Calculated properties

formula	space group	system	method	remark	result
Hf$_{2}$ZrPt$_{4}$Sb$_{4}$	I$\bar{4}$2m	-	r2SCAN with HSE06 band edges	-	p-type Fermi-level pinning energy relative to the valence band maximum 0.28 eV; n-type doping limit below the CBM -0.04 eV
ordered Hf$_{0.75}$Zr$_{0.25}$C	Pm$\bar{3}$m	-	r2SCAN	-	Re(ε) at 633 nm 3.1; imaginary part of the dielectric constant at a wavelength of 633 nm 15
Ti$_{3}$IrO	Cmcm	(001) slab	r2SCAN	-	WF 3.43 eV
LaMnC$_{2}$	Cc	-	r2SCAN	-	saturation magnetic polarisation J$_{s}$ 0.46 T; DOS spin polarization at E$_{F}$ 4 %
pyrochlore Tm$_{2}$Ti$_{2}$O$_{7}$	-	Tm on the Ti site (TmTi)	r2SCAN with HSE06 band edges	-	emission FWHM at 300 K for electron capture in charge state 0 0.64 eV
trirutile-type Li$_{2}$GeF$_{6}$	-	F self-interstitial (F$_\text{i}$), optimal growth conditions for forming the defect	r2SCAN with HSE06 band edges	-	E$_{form}$ at the VBM (q = +1) 1.40 eV; E$_{form}$ at the VBM (q = 0) 2.74 eV; E$_{form}$ at the VBM (q = -1) 6.12 eV
ordered K$_{0.4}$Li$_{0.6}$I	C2/m	-	r2SCAN+rVV10 shifted to the HSE06 gap	-	long-wavelength refractive index 1.85; ε$_{∞}$ 3.41; 589 nm refractive index 1.89; long-wavelength birefringence 0.006; birefringence value (Δn) at λ = 589 nm 0.007; Abbe no. 27
Ba$_{3}$FeWN$_{5}$	Pnma	-	r2SCAN	-	D$_{calc}$ 5.78 g/cm^3; ΔE vs. competing phases 156 meV atom⁻¹; cohesive energy per atom 5.05 eV atom⁻¹
PaOs$_{3}$B	Pm$\bar{3}$m	-	r2SCAN	-	formation energy per atom -0.41 eV atom⁻¹
Nb$_{2}$CN	P6$_{3}$/mmc	-	r2SCAN	-	D$_{calc}$ 7.89 g/cm^3; ΔE vs. competing phases 64 meV atom⁻¹; cohesive energy per atom 7.24 eV atom⁻¹; N(E$_{F}$) 0.29 per eV per atom
Fe$_{6}$AlSn	P4/mmm	-	r2SCAN	-	average volume per atom 13.0 Å³/atom
HfSiTe	P4/nmm	-	r2SCAN+rVV10	-	G-modulus 43 GPa; Young's modulus E 103 GPa
Ir2ZnB2	I4/mmm	-	r2SCAN	-	Ir-5d N(E$_{F}$) per eV per Ir atom 0.25; Zn-3d N(E$_{F}$) per eV per Zn atom 0.004; B-2p N(E$_{F}$) per eV per B atom 0.033
Ra3MnTa2O9	P-3m1	-	r2SCAN+U	-	average QTAIM charge of Ra 1.63 e; average QTAIM charge of Mn 1.56 e; average QTAIM charge of Ta 2.94 e; average QTAIM charge of O -1.37 e
Nd$_{10}$In$_{3}$Te$_{3}$	P$\bar{6}$2m	(10$\bar{1}$2) slab	r2SCAN	-	surface energy per unit area 0.82 J/m²
TiPt$_{5}$Ga	P4/mmm	-	r2SCAN	-	mean imaginary dielectric constant ε₂ due to interband transitions at wavelengths of 800 to 2500 nm 18
Ca5MgCu	P4/mmm	-	r2SCAN	-	density of states at the Fermi level 0.96 per eV per atom
Hf$_{2}$InC MAX phase	-	-	r2SCAN	-	formation energy per atom -0.82 eV atom⁻¹
Y$_{4}$NiSe$_{2}$S	P2/m	-	r2SCAN	-	Y-4d N(E$_{F}$) per eV per Y atom 0.65; Ni-3d N(E$_{F}$) per eV per Ni atom 0.28; Se-4p N(E$_{F}$) per eV per Se atom 0.082; S-3p N(E$_{F}$) per eV per S atom 0.049
h-BN	P6$_{3}$/mmc	substitutional Mg on the B site paired with substitutional C on the B site (MgB–CB)	PBE0	C_B–Mg_B(-2) has rearranged away from the named sites	transition level (-2/0) above E$_{v}$ 5.30 eV
SiC(100) (F$\bar{4}$3m) on top of LiF(100) (Fm$\bar{3}$m)	-	-	r2SCAN+rVV10	-	shortest distance across the interface 1.72 Å
Ta$_{2}$NbIr	Fm$\bar{3}$m	-	rev-vdW-DF2	-	formation energy per atom -0.41 eV atom⁻¹
C$_{14}$H$_{18}$Cl$_{2}$N$_{2}$Pt	P2$_{1}$/c	-	r2SCAN+rVV10	-	calculated minimum direct energy gap 3.02 eV; calculated band-gap energy (incl. SOC) 2.81 eV
Mg$_{2}$BeCd$_{2}$HgSe$_{6}$	Pm	-	LDA	-	orientationally averaged effective hole mass (harmonic average) 0.255 mₑ
Rh$_{3}$Cu$_{2}$	R$\bar{3}$m	-	r2SCAN	-	average energy of a set of vacancies 1.57 eV
KNa2CrH6	P21/c	-	r2SCAN	-	E_above_hull 36 meV atom⁻¹; cohesive energy per atom 2.30 eV atom⁻¹; D$_{calc}$ 1.85 g/cm^3
CaMg$_{4}$La$_{5}$	P4/mmm	(110) slab, t$_{film}$ = 8.3 Å	PBEsol	doubtful	average DOS within approximately ±0.2 eV of the Fermi level 1.249 states/eV per atom
Hg$_{4}$Ti$_{6}$Ta$_{4}$O$_{25}$	C2	(100) slab	r2SCAN+U	may be polar	surface energy per unit area 0.77 J/m²
amorphous Ge50Sb20Te30	-	-	r2SCAN+rVV10	a learned potential made the glass; this method failed its lab check; its conductivities tend to be low	k$_{AF}$ (T = 100 K) 0.163 W/(m K); k$_{AF}$ (T = 150 K) 0.171 W/(m K); k$_{AF}$ (T = 200 K) 0.175 W/(m K); k$_{AF}$ (T = 250 K) 0.177 W/(m K); k$_{AF}$ (T = 400 K) 0.179 W/(m K); k$_{AF}$ (T = 500 K) 0.179 W/(m K)
LiCeO$_{2}$	P2$_{1}$/c	-	r2SCAN+U	-	density of states effective mass for electrons 2.5 mₑ; effective density of states at the conduction band edge at 300 K 9.8e+19 cm^-3; separation between the lowest conduction band and the next one of the same spin 0.00 eV; ΔE from CBM to opposite-spin CBM 0.30 eV; hole effective mass m$_{p}$* 42 mₑ; m$_{h}$* (DOS) 25 mₑ
C$_{15}$H$_{12}$Br$_{2}$O	Cc	-	r2SCAN+rVV10	-	number of electrons in occupied 4p states per Br atom 5.1; bromine 4p band centre (filled states only, valence band top at zero) -1.37 eV
Pd$_{8}$Ga$_{2}$Sb	C2/m	-	r2SCAN	-	plasma energy ħω_p 4.91 eV; r.m.s. Fermi speed 6.12 ×10⁵ m/s; interconnect figure of merit ρλ 13.3 ×10⁻¹⁶ Ω m²; plasma frequency along the direction where it is lowest 4.41 eV; largest principal plasma frequency 5.28 eV; ρλ product along the best axis 12.0 ×10⁻¹⁶ Ω m²